Computed values

TiPtAl (space group P63/mmc), (10-10) surface, ending in PtAl over 2 Ti | r2SCAN | electron work function 4.97 eV
NdRe$_2$ (space group P6$_3$/mmc), (0001) face, terminated by Re over Nd | r2SCAN | electron work function 2.77 eV
CaLa2Si2S2 (space group R-3m), (10-14) surface | r2SCAN | electron work function 3.26 eV
Nb$_2$IrPd, (110)-oriented film, thickness ≈ 8 Å, Ta substituted for the outermost Nb | vdW-DF2 | electron work function 4.08 eV
Ti$_2$Au$_2$C (space group R-3m), (10-11) face, 7.9 Å thick film | HSE06 | electron work function 3.70 eV
ErNiSi$_3$ (space group Cmmm), (001) face, terminated by NiSi$_2$ over ErSi | r2SCAN | electron work function 5.17 eV
Pt$_5$Al$_3$ (space group Pbam), (041) face, terminated by Pt$_2$Al over PtAl | r2SCAN | electron work function 5.12 eV
CeRh$_2$Ge$_2$ (space group I4/mmm), (101) face, terminated by Ge over Rh | r2SCAN | electron work function 4.63 eV
FeCoNi$_3$ (space group I4mm), (110) face, 6.9 Å thick film | r²SCAN+rVV10 | electron work function 4.71 eV
Hf$_5$B$_6$ (space group Cmmm), (021) face, terminated by half a plane of Hf over Hf, Hf and B | r2SCAN | electron work function 3.37 eV
LaCoAs$_2$ (space group P4/nmm), (201) face | r2SCAN | electron work function 3.84 eV
Y$_2$AuSi$_2$ (space group P4/mbm), (100) face, 13.6 Å thick film | HSE06 | electron work function 3.05 eV
La$_2$IrAgZn (space group P2$_1$/m), (10-1) face, terminated by LaAg over La | r2SCAN | electron work function 2.80 eV
Ni$_2$Pt (space group Immm), (010) face | r2SCAN | electron work function 4.30 eV
La$_3$YAl$_8$ (space group P3m1), (0001) face, terminated by Al over La | r2SCAN | electron work function 3.01 eV
Sc$_2$Ni$_2$In (space group P4/mbm), (100) face, spin polarisation off | r2SCAN | electron work function 3.37 eV